{"formula": "C12H8AuN5O3", "sg": "No. 5", "xc": "r²SCAN+D4+SOC", "remark": "doubtful", "hole effective mass m_h* harmonically averaged over directions [m₀]": 2.131}
{"formula": "tetragonal PbTiO3", "case": "missing titanium atom (VTi)", "xc": "r²SCAN with HSE06 band edges", "donor level (0/+) above E_v [eV]": 0.23, "donor ionization energy (0/+) [eV]": 2.84, "acceptor ionization energy (-/0) [eV]": 0.41, "acceptor level (-/0) below E_c [eV]": 2.65}
{"formula": "O11 Te3 Th2", "sg": "No. 14", "xc": "DFT-r2SCAN", "m*_h,b [m₀]": 1.4, "effective mass of holes at 4° to the c-axis [m₀]": 5.3, "effective hole mass along a direction tilted 4° from the normal to the b–c plane [m₀]": 12}
{"formula": "F6 Ga1 In1 Pb1", "sg": "No. 149", "xc": "DFT-PBEsol", "hole effective mass m_h* harmonically averaged over directions [m₀]": 1.397, "median energy of optical transitions [eV]": 6.806}
{"formula": "Fe4 Ir1 V1", "sg": "No. 12", "xc": "DFT-r2SCAN", "bulk modulus [GPa]": 187}
{"formula": "In4 Li1 Pd2 Sr1", "sg": "No. 71", "xc": "PET-OMat-S (machine-learned potential)", "remark": "without LO-TO splitting", "highest phonon wavenumber at q = 0 (without LO–TO splitting) [cm⁻¹]": 415}
{"formula": "TlH2PO3", "sg": "Pna21", "xc": "DFT-r2SCAN", "phonon free energy F_ph(50 K) [meV/atom]": 131, "phonon free energy F_ph(100 K) [meV/atom]": 127, "phonon free energy F_ph(200 K) [meV/atom]": 112, "phonon free energy F_ph(298 K) [meV/atom]": 91, "phonon free energy F_ph(1000 K) [meV/atom]": -165}
{"formula": "Ag2 Ge1 Hg1 Se3 Te1", "sg": "No. 8", "case": "mobile holes (h⁺)", "xc": "r²SCAN + SOC", "remark": "The undoped crystal's own electrons and holes change the coefficient by 10 μV/K or more up to 10¹⁹ per cm³ at 300 K, up to 10²⁰ at 600 K and up to 10²⁰ at 900 K, and the second set's often at heavier doping and lower temperature too. Those values, of which some even have their sign reversed, hang on the gap, and on giving electrons and holes the same relaxation time. r2SCAN usually makes a gap too narrow. HSE06 gives these bands a gap of 0.35 eV", "thermoelectric power (TEP) at 600 K with doping of 1e+18 per cubic centimetre [uV/K]": -29, "thermoelectric power (TEP) at 600 K with doping of 1e+19 per cubic centimetre [uV/K]": 47, "thermoelectric power (TEP) at 600 K with doping of 1e+20 per cubic centimetre [uV/K]": 206, "thermoelectric power (TEP) at 600 K with doping of 1e+21 per cubic centimetre [uV/K]": 92}